r2SCAN meta-GGA gives Cs(H3PO4)(H2PO4) (P21/c) a rigidity modulus of 7.9 GPa, a Young's modulus of 20.8 GPa, a Poisson's coefficient ν of 0.31, a crystallographic density D_x of 2.72 g/cm^3, an incompressibility K of 16.1 GPa and a universal anisotropy factor A_U of 3.5.
GGA-PBEsol predicts that ordered Sn0.25Ge0.5Si0.25O2 (No. 81) has a cell volume per atom of 16.9 Å³ per atom.
r2SCAN meta-GGA predicts that a film of Sn on GaN(0001) has an interfacial energy σ of 0.97 J/m2.
DD-RSH-CAM gives a Mg-for-Ga substitution (MgGa) in ordered GaSb0.5P0.5 (No. 122) a trap level E_t − E_v (0/−) of 0.03 eV and a trap depth E_c − E_t (0/−) of 1.61 eV.
HSE06 hybrid DFT predicts that N on O's site in Ca2(C2O4)Cl2·2H2O (C2/m) (site 8j at 0.11 0.32 0.99) has a trap level E_t − E_v (+/0) of 2.88 eV, a trap depth E_c − E_t (+/0) of 2.37 eV, a trap level E_t − E_v (0/−) of 3.18 eV and a trap depth E_c − E_t (0/−) of 2.07 eV.
r2SCAN+rVV10 gives NpIClF (No. 160) a net magnetization of 0.44 T.
r2SCAN+U predicts that double perovskite Ba2NiOsO6 has a DOS at E_F with SOC of 0.51 per eV per atom.
r2SCAN+rVV10 shifted to the HSE06 gap predicts that LiBa2AsO (No. 11) has a static refractive index n(0) of 2.48, a clamped-ion dielectric permittivity ε(∞) of 6.15, an optical constant n at 589 nm of 2.75, a birefringence in the long-wavelength limit of 0.061, a birefringence at a wavelength of 589 nm of 0.459 and an optical absorption edge at 1 μm⁻¹ (direct transitions only) of 1.70 eV.
HSE06+BSE gives MgHfF6 (No. 12) a binding energy of the first direct exciton of 3.625 eV, an energy of the lowest optically active exciton of 7.069 eV and a BSE refractive index at 589 nm of 1.475.
GGA-PBEsol gives NaSrHgBi (F-43m) (remark: doubtful) a harmonic mean of the directional hole effective masses of 0.259 m_e.
r2SCAN+rVV10 gives Cs2AuBr7 (I4/mmm) an energy offset between the first and second valence bands of 0.00 eV.
r2SCAN+rVV10 predicts that Rh(001) on ZrO2(111) (baddeleyite structure) (remark: this method failed a lab check: a work of adhesion's change between two substrates) has an interfacial work of separation of 1.68 J/m2, a work of adhesion (capped at twice the metal surface energy) of 1.68 J/m2 and a Young–Dupré contact angle of 117 °.
r2SCAN meta-GGA predicts that Pd5Se8 (F-43m) has a Drude plasma frequency of 1.51 eV, a Fermi-surface rms average of v_F of 2.45 ×10⁵ m/s and a ρ_0 × λ of 63.6 ×10⁻¹⁶ Ω m².
HSE06 + SOC predicts that holes in Ba2SrO3 (No. 70) has a maximum power factor divided by relaxation time at 300 K of 42 ×10¹⁰ W/(m K² s), a maximum power factor divided by relaxation time at 600 K of 58 ×10¹⁰ W/(m K² s) and a maximum power factor divided by relaxation time at 900 K of 65 ×10¹⁰ W/(m K² s).
GGA-PBEsol gives the (010) face of Cs2K2OsO4 (No. 12) (6.4 Å thick film) a theoretical bandgap energy of 0.23 eV.
r2SCAN shifted to the HSE06 gap gives Mn2HfS4 (No. 91) a theoretical blueshift of the absorption onset from the bandgap of 0.75 eV, an optical absorption edge at 10 μm⁻¹ (direct transitions only) of 2.95 eV, an absorption coefficient at 589 nm from direct transitions of 0.97 per μm and a photovoltaic efficiency limit of a 0.5 μm film from direct optical transitions of 15.5 %.
Boltzmann transport with scattering in proportion to the density of states (r2SCAN's bands fitted to HSE06's, with spin-orbit coupling) predicts that Y2Al2C3 (No. 166) (temperature: 600, bands: hse06) has a thermopower of the undoped material at 600 K with DOS-proportional scattering of -256 uV/K.
r2SCAN + SOC gives electrons in Sr3Zn2P4 (No. 12) (remark: The undoped crystal's own electrons and holes change the coefficient by 10 μV/K or more up to 10²⁰ per cm³ at 300 K, up to 10²⁰ at 600 K and up to 10²⁰ at 900 K, and the second set's often at heavier doping and lower temperature too. Those values hang on the overlap, and on giving electrons and holes the same relaxation time. r2SCAN can close a real gap. HSE06 gives these bands a gap of 0.26 eV) a thermoelectric power at 300 K and a carrier density of 1e+18 cm⁻³ of -6 uV/K, a thermoelectric power at 300 K and a carrier density of 1e+19 cm⁻³ of -12 uV/K, a thermoelectric power at 300 K and a carrier density of 1e+20 cm⁻³ of -54 uV/K and a thermoelectric power at 300 K and a carrier density of 1e+21 cm⁻³ of -15 uV/K.
r2SCAN+rVV10 predicts that C11H7Co2N3O7 (No. 2) has a hole eff. mass (3° from [1−11]) of 25 m_e.
r2SCAN meta-GGA predicts that Pd3Cu2Au4 (C2/m) has a ΔE_f of -0.11 eV atom⁻¹.
r2SCAN + SOC predicts that holes in KZnAs (No. 194) (remark: The undoped crystal's own electrons and holes change the coefficient by 10 μV/K or more up to 10¹⁸ per cm³ at 900 K, and the second set's often at heavier doping and lower temperature too. Those values hang on the gap, and on giving electrons and holes the same relaxation time. r2SCAN usually makes a gap too narrow. HSE06 gives these bands a gap of 1.15 eV) has a thermoelectric power at 300 K and a carrier density of 1e+18 cm⁻³ of 375 uV/K, a thermoelectric power at 300 K and a carrier density of 1e+19 cm⁻³ of 196 uV/K, a thermoelectric power at 300 K and a carrier density of 1e+20 cm⁻³ of 96 uV/K and a thermoelectric power at 300 K and a carrier density of 1e+21 cm⁻³ of 41 uV/K.
r2SCAN meta-GGA gives FeCdGa5 (No. 40) a crystallographic density D_x of 7.648 g/cm^3, a mean nearest-neighbour distance of 2.524 Å, a cell length a of 8.706 Å, a unit-cell parameter b of 6.718 Å, a lattice constant c of 7.674 Å and a Ga-site bond length averaged over the 11 nearest neighbours of 2.820 Å.
r2SCAN meta-GGA predicts that the 151Eu Mössbauer spectrum of CaEu2ReO6 (No. 14) has a δ(Eu) relative to EuF3 of -7.4 mm/s.
r2SCAN+U gives Ni6GeO8 (No. 225) a crystallographic density D_x of 6.31 g/cm^3 and a ΔE vs. competing phases of 10 meV/atom.
r2SCAN meta-GGA predicts that the (012) face of ordered K0.625Li0.375TiO5As (No. 1) (remark: may be polar) has a γ_surf of 0.84 J/m2.
r2SCAN meta-GGA gives the 99Ru Mössbauer spectrum of MnRu2 (No. 12) a mean isomer shift δ with respect to metallic ruthenium of 0.03 mm/s.
r2SCAN+rVV10 gives Ba2InGaN (No. 11) a C46 of -0.7 GPa.
r2SCAN meta-GGA gives La6InSn (No. 123) a La 5d PDOS per atom integrated over occupied states of 2.3, a La 5d-band center vs. E_F (occupied states) of -1.14 eV, a La 4f PDOS per atom integrated over occupied states of 0.1, a La 4f-band center vs. E_F (occupied states) of -0.83 eV, an In 5s PDOS per atom integrated over occupied states of 1.2 and an In 5s-band center vs. E_F (occupied states) of -5.19 eV.
HISS+SOC gives L12 TaRh3 (No. 221) a lowest optical phonon frequency at Γ (imaginary shown as negative) of 131.5 1/cm.
r2SCAN meta-GGA gives Ca6BiO8 (No. 225) a N(E_F) of 0.21 per eV per atom.
GGA-PBEsol predicts that HfTiMoCu (F-43m) has a lowest optical phonon frequency at Γ (imaginary shown as negative) of 166.2 1/cm, a λ_ep of 0.356 and a conduction-electron mean free path at 300 K of 5.412 nm.
r2SCAN+rVV10 predicts that I4/mmm Pa(101) covered by I4_1/amd WB(001) has an interfacial work of separation of 4.27 J/m2, a shortest film–substrate distance of 2.46 Å and a contact potential across the interface of 1.04 eV.